First-principles data

monoclinic Sc2Zn2Ga (C2/m, monoclinic) by r²SCAN => electric field gradient (EFG) V_zz at gallium nuclei 5.89 ×10²¹ V/m², η_Q(Ga) 0.06, Ga NQCC (absolute value) 24.3 MHz, highest ν_NQR(Ga) 12.2 MHz
monoclinic GdCBr (C2/m, monoclinic) by r²SCAN+rVV10 => electric field gradient (EFG) V_zz at gadolinium nuclei -12.9 ×10²¹ V/m², η_Q(Gd) 0.15, Gd NQCC (absolute value) 397 MHz, highest ν_NQR(Gd) 199 MHz, electric field gradient (EFG) V_zz at carbon nuclei -4.79 ×10²¹ V/m², η_Q(C) 0.09
trigonal SrFeOsO6 (P312, trigonal) by r²SCAN+U => electric field gradient (EFG) V_zz at oxygen nuclei 3.81 ×10²¹ V/m², η_Q(O) 0.66, O NQCC (absolute value) 2.36 MHz, highest ν_NQR(O) 0.661 MHz
orthorhombic CsCdRhF6 (Imma, orthorhombic) by r²SCAN => electric field gradient (EFG) V_zz at cesium nuclei 0.62 ×10²¹ V/m², η_Q(Cs) 0.53, Cs NQCC (absolute value) 0.051 MHz, highest ν_NQR(Cs) 0.011 MHz, electric field gradient (EFG) V_zz at cadmium nuclei -6.18 ×10²¹ V/m², η_Q(Cd) 0.99
hexagonal Hf5CuSb3 (P63/mcm, hexagonal) by r²SCAN => electric field gradient (EFG) V_zz at copper nuclei 0.77 ×10²¹ V/m², η_Q(Cu) 0.00, Cu NQCC (absolute value) 4.11 MHz, highest ν_NQR(Cu) 2.05 MHz, electric field gradient (EFG) V_zz at antimony nuclei -3.78 ×10²¹ V/m², η_Q(Sb) 0.90
NH4AlI4 (I41/a) by r²SCAN+rVV10 => electric field gradient (EFG) V_zz at nitrogen nuclei -0.116 ×10²¹ V/m², η_Q(N) 0.00, N NQCC (absolute value) 0.057 MHz, highest ν_NQR(N) 0.043 MHz, electric field gradient (EFG) V_zz at hydrogen nuclei 3.00 ×10²¹ V/m², η_Q(H) 0.01
trigonal ordered Hf0.5Ti0.5As0.5P0.5 (P-3m1, trigonal) by r²SCAN => electric field gradient (EFG) V_zz at hafnium nuclei -6.79 ×10²¹ V/m², η_Q(Hf) 0.00, Hf NQCC (absolute value) 553 MHz, highest ν_NQR(Hf) 119 MHz, electric field gradient (EFG) V_zz at titanium nuclei -1.50 ×10²¹ V/m², η_Q(Ti) 0.00
monoclinic La6Ru2Zn (C2/m, monoclinic) by r²SCAN => electric field gradient (EFG) V_zz at ruthenium nuclei 12.5 ×10²¹ V/m², η_Q(Ru) 0.21, Ru NQCC (absolute value) 139 MHz, highest ν_NQR(Ru) 41.3 MHz, electric field gradient (EFG) V_zz at zinc nuclei -1.82 ×10²¹ V/m², η_Q(Zn) 0.76
tetragonal Zr6MoPd (I4/mmm, tetragonal) by r²SCAN => electric field gradient (EFG) V_zz at molybdenum nuclei -5.91 ×10²¹ V/m², η_Q(Mo) 0.00, Mo NQCC (absolute value) 3.15 MHz, highest ν_NQR(Mo) 0.944 MHz, electric field gradient (EFG) V_zz at palladium nuclei 3.64 ×10²¹ V/m², η_Q(Pd) 0.00
Au3Sb (Pm-3m) by r²SCAN => electric field gradient (EFG) V_zz at antimony nuclei 0.00 ×10²¹ V/m²
tetragonal Hf4Co (I4/m, tetragonal) by r²SCAN => electric field gradient (EFG) V_zz at hafnium nuclei 9.37 ×10²¹ V/m², η_Q(Hf) 0.72, Hf NQCC (absolute value) 764 MHz, highest ν_NQR(Hf) 155 MHz, electric field gradient (EFG) V_zz at cobalt nuclei -1.46 ×10²¹ V/m², η_Q(Co) 0.76
orthorhombic Cu2MgF6 (Pnnm, orthorhombic) by r²SCAN+U => electric field gradient (EFG) V_zz at copper nuclei -24.4 ×10²¹ V/m², η_Q(Cu) 0.03, Cu NQCC (absolute value) 130 MHz, highest ν_NQR(Cu) 64.9 MHz, electric field gradient (EFG) V_zz at magnesium nuclei 1.21 ×10²¹ V/m², η_Q(Mg) 0.04
orthorhombic CsRbAs2P (Fmmm, orthorhombic) by r²SCAN+rVV10 => electric field gradient (EFG) V_zz at cesium nuclei 6.32 ×10²¹ V/m², η_Q(Cs) 0.30, Cs NQCC (absolute value) 0.524 MHz, highest ν_NQR(Cs) 0.111 MHz, electric field gradient (EFG) V_zz at rubidium nuclei 3.53 ×10²¹ V/m², η_Q(Rb) 0.14
N2TeS2 (C2/m) by r²SCAN+rVV10 => electric field gradient (EFG) V_zz at sulfur nuclei -0.75 ×10²¹ V/m², η_Q(S) 0.03, S NQCC (absolute value) 1.26 MHz, highest ν_NQR(S) 0.631 MHz
tetragonal YMg2Ge (P4/mmm, tetragonal) by r²SCAN => electric field gradient (EFG) V_zz at yttrium nuclei 2.65 ×10²¹ V/m², η_Q(Y) 0.00, electric field gradient (EFG) V_zz at magnesium nuclei -1.36 ×10²¹ V/m², η_Q(Mg) 0.45, Mg NQCC (absolute value) 6.52 MHz, highest ν_NQR(Mg) 1.89 MHz
Y3MgAgAu2In2 (Amm2) by r²SCAN => electric field gradient (EFG) V_zz at magnesium nuclei 0.39 ×10²¹ V/m², η_Q(Mg) 0.94, Mg NQCC (absolute value) 1.89 MHz, highest ν_NQR(Mg) 0.505 MHz, electric field gradient (EFG) V_zz at silver nuclei 4.60 ×10²¹ V/m²
ZrRhAuZn (I-4m2) by r²SCAN => electric field gradient (EFG) V_zz at zirconium nuclei -0.19 ×10²¹ V/m², η_Q(Zr) 0.00, Zr NQCC (absolute value) 0.803 MHz, highest ν_NQR(Zr) 0.241 MHz, electric field gradient (EFG) V_zz at rhodium nuclei -5.35 ×10²¹ V/m², η_Q(Rh) 0.00
tetragonal Ra4PbSe5 (I4, tetragonal) by r²SCAN+rVV10 => electric field gradient (EFG) V_zz at radium nuclei -5.56 ×10²¹ V/m², η_Q(Ra) 0.74, electric field gradient (EFG) V_zz at lead nuclei -19.7 ×10²¹ V/m², η_Q(Pb) 0.00
orthorhombic MnFeGa (Pnma, orthorhombic) by r²SCAN => electric field gradient (EFG) V_zz at manganese nuclei -1.18 ×10²¹ V/m², η_Q(Mn) 0.77, Mn NQCC (absolute value) 9.39 MHz, highest ν_NQR(Mn) 2.58 MHz, electric field gradient (EFG) V_zz at iron nuclei 5.31 ×10²¹ V/m², η_Q(Fe) 0.22
CaAl12Si4O27 (P-3) by r²SCAN => electric field gradient (EFG) V_zz at calcium nuclei -5.22 ×10²¹ V/m², η_Q(Ca) 0.00, Ca NQCC (absolute value) 5.15 MHz, highest ν_NQR(Ca) 1.10 MHz
orthorhombic Ru5Zn2B4 (Pbam, orthorhombic) by r²SCAN => electric field gradient (EFG) V_zz at zinc nuclei 3.76 ×10²¹ V/m², η_Q(Zn) 0.97, Zn NQCC (absolute value) 11.1 MHz, highest ν_NQR(Zn) 2.95 MHz
FeTi3Sb2(PO4)6 (R3) by r²SCAN+U => electric field gradient (EFG) V_zz at iron nuclei -15.7 ×10²¹ V/m², η_Q(Fe) 0.00
Pb4SnPoS4 (R3m) by r²SCAN+rVV10 => electric field gradient (EFG) V_zz at tin nuclei -0.88 ×10²¹ V/m², η_Q(Sn) 0.00, electric field gradient (EFG) V_zz at polonium nuclei 32.2 ×10²¹ V/m², η_Q(Po) 0.00
rhombohedral Li6OsO6 (R-3, rhombohedral) by r²SCAN => electric field gradient (EFG) V_zz at lithium nuclei -0.135 ×10²¹ V/m², Li NQCC (absolute value) 0.130 MHz, highest ν_NQR(Li) 0.067 MHz, electric field gradient (EFG) V_zz at oxygen nuclei 6.67 ×10²¹ V/m², η_Q(O) 0.27
orthorhombic Fe3Co2Pt3 (Immm, orthorhombic) by r²SCAN => electric field gradient (EFG) V_zz at cobalt nuclei 0.55 ×10²¹ V/m², Co NQCC (absolute value) 5.56 MHz, highest ν_NQR(Co) 1.17 MHz
rhombohedral Ag3Sc3ZrSe8 (R-3m, rhombohedral) by r²SCAN => electric field gradient (EFG) V_zz at zirconium nuclei 0.175 ×10²¹ V/m², η_Q(Zr) 0.00, Zr NQCC (absolute value) 0.745 MHz, highest ν_NQR(Zr) 0.224 MHz
triclinic C12H16Cl4N2O6Pd (P-1, triclinic) by r²SCAN+rVV10 => electric field gradient (EFG) V_zz at nitrogen nuclei 1.67 ×10²¹ V/m², η_Q(N) 0.22, N NQCC (absolute value) 0.823 MHz, highest ν_NQR(N) 0.662 MHz
orthorhombic Y11Co4Zn9 (Cmmm, orthorhombic) by r²SCAN => electric field gradient (EFG) V_zz at cobalt nuclei -2.88 ×10²¹ V/m², η_Q(Co) 0.75, Co NQCC (absolute value) 29.3 MHz, highest ν_NQR(Co) 5.90 MHz
monoclinic NSe2Cl3 (P21/c, monoclinic) by r²SCAN+rVV10 => electric field gradient (EFG) V_zz at nitrogen nuclei -8.00 ×10²¹ V/m², η_Q(N) 0.11, N NQCC (absolute value) 3.95 MHz, highest ν_NQR(N) 3.08 MHz
orthorhombic K2NiTe2 (Immm, orthorhombic) by r²SCAN+rVV10 => electric field gradient (EFG) V_zz at potassium nuclei 1.57 ×10²¹ V/m², η_Q(K) 0.34, K NQCC (absolute value) 2.29 MHz, highest ν_NQR(K) 1.17 MHz, electric field gradient (EFG) V_zz at nickel nuclei -11.9 ×10²¹ V/m², η_Q(Ni) 0.02
tetragonal Nb2WCo9 (P4/mmm, tetragonal) by r²SCAN => electric field gradient (EFG) V_zz at niobium nuclei 0.23 ×10²¹ V/m², η_Q(Nb) 0.00, Nb NQCC (absolute value) 1.81 MHz, highest ν_NQR(Nb) 0.302 MHz, electric field gradient (EFG) V_zz at tungsten nuclei -1.65 ×10²¹ V/m², η_Q(W) 0.00
orthorhombic SrPd3Sb (Imma, orthorhombic) by r²SCAN => electric field gradient (EFG) V_zz at strontium nuclei 1.28 ×10²¹ V/m², η_Q(Sr) 0.20, Sr NQCC (absolute value) 9.42 MHz, highest ν_NQR(Sr) 1.57 MHz, electric field gradient (EFG) V_zz at antimony nuclei 12.0 ×10²¹ V/m², η_Q(Sb) 0.25